Simulation summary

PuCeLi2Cl8 in P2/m / r2SCAN+U / nearest neighbours (Li–Cl) 2.61 Å / nearest neighbours (Pu–Cl) 2.68 Å / nearest neighbours (Ce–Cl) 2.71 Å
Zn3Cu5Y4 in Pm / r2SCAN / nearest neighbours (Cu–Cu) 2.50 Å / nearest neighbours (Cu–Zn) 2.50 Å / nearest neighbours (Y–Cu) 2.88 Å
CsH2TeCl8 in P-1 / r2SCAN+rVV10 / nearest neighbours (H–Cl) 1.30 Å / nearest neighbours (Te–Cl) 2.44 Å / nearest neighbours (Cs–Cl) 3.59 Å
Sc5TiRu6 in Immm / r2SCAN / nearest neighbours (Ti–Ru) 2.68 Å / nearest neighbours (Sc–Ru) 2.71 Å
Re2Eu5O12 in C2/m / r2SCAN / nearest neighbours (Re–O) 1.87 Å / nearest neighbours (Eu–O) 2.30 Å
Rh3Ba in R-3m / r2SCAN / nearest neighbours (Rh–Rh) 2.58 Å / nearest neighbours (Ba–Rh) 3.18 Å
BeZnTe2 in I-42d / r2SCAN+rVV10 / nearest neighbours (Be–Te) 2.45 Å / nearest neighbours (Zn–Te) 2.63 Å
D019 SnMn3 / r2SCAN / nearest neighbours (Mn–Mn) 2.79 Å / nearest neighbours (Mn–Sn) 2.87 Å
K3Mg20In14 in Pm-3m / r2SCAN / nearest neighbours (Mg–In) 2.94 Å / nearest neighbours (K–Mg) 3.63 Å
Y2CaSb2 in P4/mbm / r2SCAN+rVV10 / nearest neighbours (Y–Sb) 3.11 Å / nearest neighbours (Ca–Sb) 3.15 Å
Sc2MgRh in Immm / r2SCAN / nearest neighbours (Sc–Rh) 2.56 Å / nearest neighbours (Sc–Mg) 3.08 Å
In2AuCuTe4 in I-42m / r2SCAN+rVV10 / nearest neighbours (Cu–Te) 2.56 Å / nearest neighbours (Au–Te) 2.73 Å / nearest neighbours (In–Te) 2.82 Å
SnBaTeO6 in P312 / r2SCAN / nearest neighbours (Te–O) 1.94 Å / nearest neighbours (Sn–O) 2.07 Å / nearest neighbours (Ba–O) 2.71 Å
PdAuBi in Cmcm / r2SCAN / nearest neighbours (Au–Au) 2.80 Å / nearest neighbours (Pd–Bi) 2.80 Å
Ni2IrZn8 in C2/m / r2SCAN / nearest neighbours (Ni–Zn) 2.48 Å / nearest neighbours (Zn–Zn) 2.56 Å / nearest neighbours (Ir–Zn) 2.64 Å
MnFeN2 in I-42d / r2SCAN / nearest neighbours (Mn–N) 1.88 Å / nearest neighbours (Fe–N) 1.95 Å
(O2)PtF6 in R-3 / r2SCAN+rVV10 / nearest neighbours (O–O) 1.15 Å / nearest neighbours (Pt–F) 1.86 Å
Na2NiSe2O8 in P-1 / r2SCAN+U / nearest neighbours (Se–O) 1.63 Å / nearest neighbours (Ni–O) 2.02 Å / nearest neighbours (Na–O) 2.32 Å
TaCu3Te2Se2 in Cmm2 / r2SCAN+rVV10 / nearest neighbours (Cu–Se) 2.44 Å / nearest neighbours (Ta–Se) 2.44 Å / nearest neighbours (Cu–Te) 2.57 Å
Fe17Er2C3 in R-3m / r2SCAN / nearest neighbours (Fe–C) 1.88 Å / nearest neighbours (Fe–Fe) 2.42 Å / nearest neighbours (Er–C) 2.50 Å
Ni2LaSr in Amm2 / r2SCAN / nearest neighbours (Ni–Ni) 2.40 Å / nearest neighbours (La–Ni) 2.78 Å / nearest neighbours (Sr–Ni) 3.17 Å
MnGeF6 in P2_1/c / r2SCAN+U / nearest neighbours (Ge–F) 1.80 Å / nearest neighbours (Mn–F) 2.11 Å
lead bromochloride in R-3m / r2SCAN+rVV10 / nearest neighbours (Pb–Cl) 2.92 Å / nearest neighbours (Pb–Br) 3.04 Å
La6Pt2AsSe3 in C2/m / r2SCAN+rVV10 / nearest neighbours (La–Pt) 2.95 Å / nearest neighbours (La–As) 3.03 Å / nearest neighbours (La–Se) 3.06 Å
Mo3Mg2O8 in P6_3mc / r2SCAN+U / nearest neighbours (Mo–O) 1.95 Å / nearest neighbours (Mg–O) 1.96 Å
PtCoO4 in P2_1/c / r2SCAN+U / nearest neighbours (Co–O) 1.88 Å / nearest neighbours (Pt–O) 1.94 Å
SnInBiCl6 in P-31c / r2SCAN+rVV10 / nearest neighbours (Bi–Cl) 2.73 Å / nearest neighbours (Sn–Cl) 2.85 Å / nearest neighbours (In–Cl) 3.12 Å
MgFeP2O7 in P-1 / r2SCAN+U / nearest neighbours (P–O) 1.51 Å / nearest neighbours (Fe–O) 1.98 Å / nearest neighbours (Mg–O) 2.04 Å
Al5Ga2Ca2 in P4/mmm / r2SCAN / nearest neighbours (Ga–Ga) 2.45 Å / nearest neighbours (Ga–Al) 2.63 Å / nearest neighbours (Ca–Al) 2.95 Å / nearest neighbours (Ca–Ga) 3.19 Å
InBa2SbS5 in Cmc2_1 / r2SCAN+rVV10 / nearest neighbours (In–S) 2.43 Å / nearest neighbours (Sb–S) 2.46 Å / nearest neighbours (Ba–S) 3.13 Å
C8H18N2NiO6 in P21 / r2SCAN+rVV10 / nearest neighbours (H–O) 0.98 Å / nearest neighbours (N–H) 1.02 Å / nearest neighbours (H–C) 1.09 Å / nearest neighbours (C–O) 1.25 Å / nearest neighbours (Ni–O) 2.05 Å
C14H10O4S2 in C2/c / r2SCAN+rVV10 / nearest neighbours (H–O) 1.01 Å / nearest neighbours (C–H) 1.08 Å / nearest neighbours (C–O) 1.24 Å / nearest neighbours (C–C) 1.39 Å / nearest neighbours (C–S) 1.78 Å